Cu6ScO8Cl (Fm-3m, No. 225) / r²SCAN / volume-normalized absorption cross section of a small nanosphere in water (400–700 nm) 17 μm²/μm³ / volume-normalized absorption cross section of a small nanosphere in water (700–1350 nm) 7.7 μm²/μm³
YSn3 (Amm2) / r²SCAN / volume-normalized absorption cross section of a small nanosphere in water (400–700 nm) 12 μm²/μm³ / volume-normalized absorption cross section of a small nanosphere in water (700–1350 nm) 2.9 μm²/μm³
HfNb2Sb (Cmcm, No. 63) / r²SCAN / volume-normalized absorption cross section of a small nanosphere in water (400–700 nm) 12 μm²/μm³ / volume-normalized absorption cross section of a small nanosphere in water (700–1350 nm) 4.7 μm²/μm³
Nb4RhPt3 (C2/m, No. 12) / r²SCAN / volume-normalized absorption cross section of a small nanosphere in water (400–700 nm) 11 μm²/μm³ / volume-normalized absorption cross section of a small nanosphere in water (700–1350 nm) 4.3 μm²/μm³
La2Pt4AgGa3 (P-4m2) / r²SCAN / volume-normalized absorption cross section of a small nanosphere in water (400–700 nm) 20 μm²/μm³ / volume-normalized absorption cross section of a small nanosphere in water (700–1350 nm) 6.0 μm²/μm³
Sn4PTe2Se (P2/m, No. 10) / r2SCAN+rVV10 / volume-normalized absorption cross section of a small nanosphere in water (400–700 nm) 8.4 μm²/μm³ / volume-normalized absorption cross section of a small nanosphere in water (700–1350 nm) 1.7 μm²/μm³
Cs2Au3Tl (Pmma) / r²SCAN / volume-normalized absorption cross section of a small nanosphere in water (400–700 nm) 22 μm²/μm³ / volume-normalized absorption cross section of a small nanosphere in water (700–1350 nm) 6.3 μm²/μm³
Hf2PdGe2 (C2/m) / r²SCAN / volume-normalized absorption cross section of a small nanosphere in water (400–700 nm) 14 μm²/μm³ / volume-normalized absorption cross section of a small nanosphere in water (700–1350 nm) 5.1 μm²/μm³
Sc2WRu5B2 (P4/mbm, No. 127) / r²SCAN / volume-normalized absorption cross section of a small nanosphere in water (400–700 nm) 7.7 μm²/μm³ / volume-normalized absorption cross section of a small nanosphere in water (700–1350 nm) 3.9 μm²/μm³
Zr8Pd3Au (P4/mmm) / r²SCAN / volume-normalized absorption cross section of a small nanosphere in water (400–700 nm) 14 μm²/μm³ / volume-normalized absorption cross section of a small nanosphere in water (700–1350 nm) 4.0 μm²/μm³
DyPd2Ge (Pnma, No. 62) / r²SCAN / volume-normalized absorption cross section of a small nanosphere in water (400–700 nm) 16 μm²/μm³ / volume-normalized absorption cross section of a small nanosphere in water (700–1350 nm) 4.8 μm²/μm³
ScCuZn2 (Fm-3m, No. 225) / r²SCAN / volume-normalized absorption cross section of a small nanosphere in water (400–700 nm) 21 μm²/μm³ / volume-normalized absorption cross section of a small nanosphere in water (700–1350 nm) 6.0 μm²/μm³